{"compound": "cubic MgCuIn", "space_group": "F4̄3m", "method": "HSE06", "C44 [GPa]": 21.31, "ν (Hill average)": 0.322, "longitudinal sound velocity vl (polycrystalline) [km/s]": 4.033, "transverse wave speed cT in a polycrystalline solid [km/s]": 2.066, "Debye temperature derived from elastic moduli [K]": 252.1}
{"compound": "orthorhombic LaMnN₂", "space_group": "Pmmn", "system": "T/K = 300", "method": "r2SCAN", "frequency at which the normalised accumulated lattice thermal conductivity for 100 nm crystallites reaches 50% [cm-1]": 114, "frequency at which the normalised accumulated lattice thermal conductivity for 100 nm crystallites reaches 90% [cm-1]": 351}
{"compound": "orthorhombic calcium chromite (CaCr₂O₄)", "space_group": "Pnma", "system": "(101) facet, top layer O, then O and Cr", "method": "r2SCAN+U", "specific surface energy [J/m²]": 2.0}
{"compound": "orthorhombic La₃Rh₂Ge₃", "space_group": "Cmcm", "method": "r2SCAN", "average volume per atom [Å3/atom]": 23}
{"compound": "orthorhombic Sr₂MgSbAs", "space_group": "Cmc2₁", "method": "r2SCAN+rVV10", "mean Sr on-site force constant [N/m]": 69, "mean Mg on-site force constant [N/m]": 75, "mean Sb on-site force constant [N/m]": 87, "mean As on-site force constant [N/m]": 88}
{"compound": "Y2VNi9", "space_group": "P4/mmm", "method": "r2SCAN", "400–700 nm absorption cross section per volume of a sphere in water in the small-particle limit [μm²/μm³]": 9.6, "700–1350 nm absorption cross section per volume of a sphere in water in the small-particle limit [μm²/μm³]": 3.0}
{"compound": "cubic HgZn₃Se₄", "space_group": "P4̄3m", "method": "HSE06", "calculated Eg^dir [eV]": 1.61, "bandgap calculated with spin–orbit coupling (SOC) [eV]": 1.47}
{"compound": "tetragonal NbNiPt₁₄", "space_group": "P4/mmm", "method": "r2SCAN", "magnitude of the Ni spin magnetic moment with spin-orbit coupling [μ_B]": 1.08}
{"compound": "Al8SiCN4S2", "space_group": "Amm2", "method": "PET-OMat-S (machine-learned potential)", "transverse wave speed cT in a polycrystalline solid [km/s]": 4.984, "Debye temperature derived from elastic moduli [K]": 683.6}
{"compound": "orthorhombic Au₂AlGaS₄", "space_group": "I222", "method": "BEEF-vdW", "remark": "doubtful: it relaxed to a cell whose proportions differ from the given one's by over 8%", "average volume per atom [Å3/atom]": 25}
{"compound": "rhombohedral Mg₄GeSi", "space_group": "R3̄m", "system": "T/K = 600", "method": "r2SCAN", "phononic part of the thermal conductivity [W/m-K]": 3.4, "κL (isotopically pure) [W/m-K]": 3.5, "lattice thermal conductivity of a polycrystal with 100 nm grains [W/m-K]": 2.8, "lattice thermal diffusivity αL [mm²/s]": 1.8, "CV per unit volume [MJ/(m³ K)]": 1.89, "specific-heat-weighted anharmonic phonon linewidth in percent of frequency": 2.9}
{"compound": "monoclinic Pa₃Be₂Si₄", "space_group": "C2/m", "method": "r2SCAN", "protactinium 6d density of states at the Fermi energy per eV per protactinium atom": 0.39, "protactinium 5f density of states at the Fermi energy per eV per protactinium atom": 1.58, "silicon 3p density of states at the Fermi energy per eV per silicon atom": 0.13}